Computed values

Calculations on Ba3SrGe2O8 (Amm2, orthorhombic) with PET-OMat-S (machine-learned potential) yield a volume of the unit cell of 421.6 Å³ and a number of formula units Z of 2.
With MACE-MPA-0 (machine-learned potential), we obtain for NaMnSb (P4/nmm) a volume of the unit cell (Z = 2) of 158.9 Å³ and a volume per atom of 26.49 Å³.
Calculations on Cu4AgAu7 (P-1, triclinic) with r2SCAN yield a volume of the unit cell (12 atoms) of 188.0 Å³ and a volume per atom of 15.67 Å³.
With r2SCAN, we obtain for Zn4S3Te (R3m, rhombohedral) a volume of the unit cell (hexagonal axes) of 519.9 Å³ and a number of formula units Z of 3.
With LDA, we obtain for AlB2N2Sb (Cm, monoclinic) a volume of the unit cell (Z = 2) of 181.7 Å³ and a volume per atom of 15.14 Å³.
Calculations on LiAl3Si2N6 (Pmc21) with HSE06 yield a volume of the unit cell of 238.6 Å³ and a number of atoms in the cell of 24.
Calculations on C10H6Se2 (P-1, triclinic) with rVV10 yield a volume of the unit cell of 418.7 Å³ and a number of formula units Z of 2.
With PET-MAD-S 1.6 (machine-learned potential), we obtain for ScBi2S4I (P4/mmm) a volume of the unit cell of 266.2 Å³ and a number of atoms in the cell of 8.